DFT results

1. Mn2ZnAl [I4/mmm]: r2SCAN (remark: the magnetic order is undecided) total spin moment per formula unit 6.15 μB
2. MnPd3Ni12 [P4/mmm]: WC (remark: another spin order may be lower) magnetic moment per formula unit 11.78 μB
3. Ca4FeTaO8 [Cmmm]: PBE+U (remark: another spin order may be lower) total spin moment per formula unit 5.00 μB
4. RbKI3 [Cm]: r2SCAN+rVV10 total spin moment 0.00 μB/formula unit
5. MgTmSn [I4/mmm]: PBEsol (remark: other calculations of this phase find no net moment) magnetic moment per formula unit 1.43 μB
6. CrSnO4 [I-4m2]: r2SCAN+U magnetic moment 2.00 μB per formula unit
7. WVSe2Te2 [P3m1]: HSE06 (remark: another spin order may be lower) net moment 1.00 μB/formula unit
8. Pt3Sn [I4/mmm]: r2SCAN net magnetic moment 0.00 μB/formula unit
9. VCr2C2H [P-3m1]: PBEsol magnetic moment 0.00 μB/formula unit
10. VCoRuSn [F-43m]: r2SCAN net moment 2.01 μB per formula unit
11. Ru2NbVO8 [Immm]: HSE03 (remark: another spin order may be lower) magnetic moment 4.00 μB per formula unit
12. FeCo3B4 [Pm]: r2SCAN net moment 0.99 μB/formula unit
13. Ba2ThSb4 [C2/m]: r2SCAN magnetic moment 0.00 μB per formula unit
14. K2Au7As4 [C2]: r2SCAN magnetic moment 0.00 μB/formula unit
15. Li4Mn2AgSb3 [Imm2]: r2SCAN total spin moment 0.00 μB per formula unit
16. MnGe [P213]: optB86b-vdW (remark: other calculations of this phase find no net moment) magnetic moment 2.01 μB/formula unit
17. Cs2KMoBr3F3 [Fmm2]: PBEsol (remark: another spin order may be lower) magnetic moment 3.0 μB per formula unit
18. (AsH2Cl)(PH2Cl) [P1]: r2SCAN total magnetic moment per formula unit 0.00 μB
19. Co2CuAl3 [P3m1]: PBEsol (remark: another spin order may be lower) net magnetic moment 3.03 μB per formula unit
20. FeRu3 [Pmmn]: r2SCAN total magnetic moment per formula unit 0.00 μB
21. Na3InS3 [C2/c]: r2SCAN magnetic moment 0.00 μB/formula unit
22. wolframite-type MnMoO4: AK13 (remark: other calculations of this phase find no net moment) total spin moment per formula unit 5.00 μB
23. La3Co [Pnma]: r2SCAN magnetic moment per formula unit 0.45 μB
24. Fe2PdNi [P3m1]: PBEsol (remark: another spin order may be lower) net magnetic moment 6.24 μB per formula unit
25. SiS2 [I4122]: HSE06 total magnetic moment 0.00 μB per formula unit
26. Ir4B3H [I4/mcm]: PBEsol total magnetic moment 0.00 μB/formula unit
27. wurtzite-stannite Cu2CdGeSe4: r2SCAN+rVV10 total spin moment per formula unit 0.00 μB
28. BeMoO4 [P6422]: r2SCAN magnetic moment 0.00 μB per formula unit
29. Pt2Ag3F [P-3m1]: r2SCAN magnetic moment 0.00 μB per formula unit
30. Cs2Cu2SnS4 [Fddd]: r2SCAN net magnetic moment 0.00 μB/formula unit
31. TaBeGa [P63/mmc]: r2SCAN total spin moment per formula unit 0.00 μB
32. MgIn2SnTe4 [I-42m]: r2SCAN+rVV10 magnetic moment 0.00 μB/formula unit